First-principles data

Q: What does PBE give for Hf6CoBi2 (P-62m)?
A: The unit cell volume (9 atoms) is 194.4 Å³ and the volume per atom is 21.60 Å³.

Task: estimate the LDA result for tetragonal Mg₂HfZrRh₄ (P4/mmm, #123).
Answer: unit cell volume (8 atoms) 122.7 Å³

Q: What does r²SCAN give for ErCuAs2 (P4/nmm)?
A: The unit cell volume (8 atoms) is 145.9 Å³.

Q: What does MACE-MPA-0 (machine-learned potential) give for orthorhombic Mg₂YIn₃ (Cmmm, #65)?
A: The unit cell volume is 289.0 Å³, the number of atoms in the cell is 12 and the volume per atom is 24.08 Å³.

Task: estimate the PET-OMAD-S (machine-learned potential) result for hexagonal HfWC₂ (P-6m2, #187).
Answer: unit cell volume 45.68 Å³ and number of atoms in the cell 4

Task: estimate the HSE06 result for monoclinic MnPtNi₄ (P2/m, #10).
Answer: unit cell volume 75.61 Å³ and number of atoms in the cell 6

Task: estimate the PBEsol result for orthorhombic TaCoGa₂ (Cmcm, #63).
Answer: unit cell volume (16 atoms) 222.0 Å³ and volume per atom 13.88 Å³

Task: estimate the r2SCAN+rVV10 result for orthorhombic Sc₃AlSi₂ (Immm, #71).
Answer: unit cell volume 223.7 Å³ and number of atoms in the cell 12

Q: What does r2SCAN+U give for MgMnMo2O8 (C2/m)?
A: The unit cell volume (24 atoms) is 326.4 Å³.

Q: What does optB88-vdW give for monoclinic SrSn₂Sb₂ (C2/m, #12)?
A: The unit cell volume is 347.3 Å³ and the number of formula units Z is 2.

Task: estimate the AM05 result for ferroelectric tin thiohypodiphosphate.
Answer: unit cell volume 474.8 Å³ and number of formula units Z 2

Task: estimate the r²SCAN result for hexagonal CaNi₃Ga₂ (P6₃/mmc, #194).
Answer: unit cell volume 184.8 Å³, number of formula units Z 2 and volume per atom 15.40 Å³

Task: estimate the OFR2 result for YZr2Au3 (P4/mmm).
Answer: unit cell volume (6 atoms) 122.8 Å³ and volume per atom 20.46 Å³

Q: What does r²SCAN give for FeCoB2 (Pmn21)?
A: The unit cell volume (Z = 2) is 62.64 Å³.

Q: What does r²SCAN give for tetragonal Zr₅NiRu₄ (P4/mmm, #123)?
A: The unit cell volume (10 atoms) is 171.5 Å³.

Q: What does PBE+D3(BJ) give for AlF3 (Pm-3m)?
A: The unit cell volume (Z = 1) is 47.37 Å³.

Task: estimate the r²SCAN result for Ca2Rh (I4/mcm).
Answer: unit cell volume (12 atoms) 308.0 Å³ and volume per atom 25.66 Å³

Task: estimate the PET-OMat-S (machine-learned potential) result for tetragonal SrMg₂Zn₂ (I4/mmm, #139).
Answer: unit cell volume (10 atoms) 246.1 Å³

Q: What does PBEsol give for rhombohedral ordered Sn₀.₅Si₀.₅C (R3m, #160)?
A: The unit cell volume (hexagonal axes) is 156.6 Å³ and the number of atoms in the cell is 12.

Task: estimate the r²SCAN result for rhombohedral Ga₃AlNSb₃ (R3m, #160).
Answer: unit cell volume (hexagonal axes, 24 atoms) 593.4 Å³

Task: estimate the r2SCAN+rVV10 result for monoclinic TlP₆Cl (Pc, #7).
Answer: unit cell volume 376.8 Å³ and number of formula units Z 2

Q: What does PET-OMAD-S (machine-learned potential) give for Sr4In2Au6Sn7Ge (I-42m)?
A: The unit cell volume is 990.1 Å³ and the number of atoms in the cell is 40.

Task: estimate the r²SCAN result for orthorhombic Pb₂SbF₇ (Fmm2, #42).
Answer: unit cell volume (Z = 4) 652.8 Å³ and volume per atom 16.32 Å³

Task: estimate the SevenNet-l3i5 (machine-learned potential) result for DyBi2O4Br (P4/mmm).
Answer: unit cell volume (Z = 1) 143.7 Å³ and volume per atom 17.96 Å³

Task: estimate the SevenNet-l3i5 (machine-learned potential) result for tetragonal Cs₂KOBr (P4/mmm, #123).
Answer: unit cell volume 186.6 Å³ and number of formula units Z 1

Q: What does r2SCAN+D3(BJ)-ATM+SOC give for monoclinic potassium dichloroiodate (KICl₂) (C2/c, #15)?
A: The unit cell volume (Z = 4) is 580.5 Å³.

Task: estimate the r2SCAN+D3(BJ) result for orthorhombic Ga₅As₄P (Imm2, #44).
Answer: unit cell volume 438.0 Å³, number of formula units Z 2 and volume per atom 21.90 Å³

Task: estimate the EAM (force field) result for hexagonal TiTaCu₂ (P-6m2, #187).
Answer: unit cell volume (4 atoms) 58.64 Å³

Task: estimate the MEAM (force field) result for Fe5Co2Ni (R3m).
Answer: unit cell volume (hexagonal axes) 275.9 Å³, number of atoms in the cell 24 and volume per atom 11.49 Å³

Q: What does PBE give for monoclinic PdTeSe (P2₁/c, #14)?
A: The unit cell volume is 278.2 Å³ and the number of atoms in the cell is 12.

Task: estimate the PET-OMAD-S (machine-learned potential) result for tetragonal CuInSn (P4₂/mmc, #131).
Answer: unit cell volume (Z = 2) 126.0 Å³ and volume per atom 21.00 Å³

Task: estimate the r²SCAN result for NaScTiO4 (Pmc21).
Answer: unit cell volume 306.9 Å³ and number of formula units Z 4